formula & space group & functional & real part of the dielectric function at 633 nm & absorptive part ε$_2$ of the complex permittivity for 633 nm light \\
\hline
BaSrPd$_2$Al$_4$ & No. 38 & r2SCAN & -4.1 & 8.6 \\
Mg$_6$RhBi$_2$ & No. 71 & r2SCAN+rVV10 & 10 & 9.7 \\
Ca$_2$FeZnN & No. 123 & r2SCAN & 1.6 & 12 \\
TaNbGaC & No. 187 & r2SCAN & 7.4 & 17 \\
RhAuAl$_2$ & No. 38 & r2SCAN & -7.1 & 15 \\
ScPtZn3 & Pm-3m & r2SCAN & -4.8 & 14 \\
LiLa$_2$Ni$_4$Si$_3$ & No. 115 & r2SCAN & -2.9 & 17 \\
La6CoNiSn2 & I4/mmm & r2SCAN & 3.6 & 16 \\
Ti2N2F & I4/mmm & r2SCAN & 1.9 & 3.3 \\
ScTi$_2$Ru & No. 71 & r2SCAN & 5.4 & 30 \\
CaLa$_3$Ag$_4$ & No. 123 & r2SCAN & -2.9 & 11 \\
Sc$_5$TaIr$_6$ & No. 71 & r2SCAN & -1.9 & 17 \\
Hf2V3Mn & R-3m & r2SCAN & -4.8 & 35 \\
Zr2AuGa & P4/mmm & r2SCAN & -0.17 & 21 \\
HfNbAs$_2$Te$_2$ & No. 44 & r2SCAN & 13 & 13 \\
Sc3Zr3IrTe2 & P-62m & r2SCAN & -0.83 & 16 \\
Sc$_4$P$_3$S & No. 221 & r2SCAN & 6.9 & 8.2 \\
PrNiO$_3$ & No. 167 & r2SCAN+U & 1.3 & 3.7 \\
SrPt4Bi12 & Im-3 & r2SCAN+rVV10 & -6.4 & 24 \\
La$_2$Pt$_3$Ge & No. 69 & r2SCAN & -4.2 & 15 \\
NiPd$_5$Al$_6$ & No. 71 & r2SCAN & -5.3 & 3.1 \\
RuIr$_2$ & No. 71 & r2SCAN & -25 & 43 \\
Ag$_8$ZnGa$_6$ & No. 148 & r2SCAN & -18 & 23 \\
Sr2Pt3Al9 & Cmcm & r2SCAN & 20 & 24 \\
half-Heusler HfIrAs & - & r2SCAN & 19 & 5.3 \\
Pt$_8$Zn$_2$As & No. 123 & r2SCAN & -12 & 33 \\
V$_5$C$_2$ & No. 15 & r2SCAN & 2.0 & 27 \\
Ta$_2$S$_3$ & No. 11 & r2SCAN & 8.1 & 6.8 \\
Hf$_2$Pd$_3$Pt & No. 99 & r2SCAN & 5.3 & 10 \\
CaYSc$_2$ & No. 99 & r2SCAN & -5.2 & 15 \\
PdPtGe$_2$ & No. 31 & r2SCAN & 4.8 & 23 \\
Nb5W & Cmmm & r2SCAN & -2.2 & 22 \\